DFT results

formula & space group & functional & result \\
\hline
TlZn26S26F & P1 & r²SCAN & conventional cell volume 1062 Å³; number of atoms in the cell 54 \\
L10 MnNi & - & GGA-PBE & unit cell volume (Z = 1) 24.89 Å³ \\
trigonal V2Te3I4 & P-3m1, no. 164 & r2SCAN+D4 & volume of the conventional unit cell 304.6 Å³; number of formula units Z 1; volume per atom 33.84 Å³ \\
monoclinic TiZr2ScN4 & P2/m, no. 10 & r²SCAN & volume of the unit cell (Z = 1) 89.92 Å³ \\
trigonal Ga2Ni2Ge & P-3m1, no. 164 & r²SCAN & unit cell volume 68.45 Å³; number of formula units Z 1 \\
Mn3O4F & C2/c & r2SCAN+U & unit cell volume 354.6 Å³; number of formula units Z 4 \\
monoclinic Ta3LiO8 & Cm, no. 8 & SevenNet-0 (machine-learned potential) & conventional cell volume 330.6 Å³; number of atoms in the cell 24 \\
monoclinic Zr4Sb5P3 & Pm, no. 6 & PET-OMat-S (machine-learned potential) & cell volume V (12 atoms) 264.0 Å³ \\
LiNbO3-type zinc tin trioxide & R3c, no. 161 & rigid-ion Morse (force field) & unit cell volume (hexagonal axes) 330.8 Å³; number of atoms in the cell 30; volume per atom 11.03 Å³ \\
orthorhombic AgPrAs2 & Pnma, no. 62 & r²SCAN & unit cell volume 356.3 Å³; number of formula units Z 4 \\
tetragonal Hg5S2Se2Te & I-4m2, no. 119 & PET-OMAD-S+D3(BJ) (machine-learned potential) & conventional cell volume 550.2 Å³; number of atoms in the cell 20 \\
YBi2Mn3O11 & Pn-3 & r²SCAN & conventional cell volume (Z = 4) 741.2 Å³ \\
trigonal Al4Se3S & P3m1, no. 156 & PET-OMat-S+D3(BJ) (machine-learned potential) & volume of the unit cell 189.5 Å³; number of formula units Z 1 \\
InN & P-6m2 & GGA-PBEsol & cell volume (2 atoms) 26.07 Å³ \\
ErTi3N4 & P63/mmc & MACE-MPA-0 (machine-learned potential) & unit cell volume 167.2 Å³; number of atoms in the cell 16 \\
KLaRu2O6 & Imm2 & r²SCAN & unit cell volume 242.4 Å³; number of formula units Z 2 \\
hexagonal Ba3NaN & P6_3/mmc, no. 194 & GGA-PBE & volume of the unit cell (10 atoms) 433.8 Å³ \\
rhombohedral Tl4CdP4S & R3m, no. 160 & optB86b-vdW & unit cell volume (hexagonal axes) 825.9 Å³; number of atoms in the cell 30; volume per atom 27.53 Å³ \\
orthorhombic Ga5Ni2Sr & Immm, no. 71 & GGA-PBEsol & unit cell volume (Z = 2) 269.2 Å³; volume per atom 16.82 Å³ \\
orthorhombic WTaN2 & Imm2, no. 44 & MACE-MPA-0 (machine-learned potential) & volume of the unit cell (16 atoms) 165.4 Å³ \\
LaYInZn & F-43m & MS2 & unit cell volume 421.2 Å³; number of atoms in the cell 16 \\
Pb5SeTe4 & C2/m & PET-OMat-S (machine-learned potential) & conventional cell volume 686.9 Å³; number of formula units Z 2; volume per atom 34.34 Å³ \\
Pt4Cu3Ga & Pmmm & r²SCAN & unit-cell volume 109.4 Å³; number of atoms in the cell 8 \\
trigonal ZrSiCSn & P3m1, no. 156 & r²SCAN & cell volume V 153.5 Å³; number of atoms in the cell 8 \\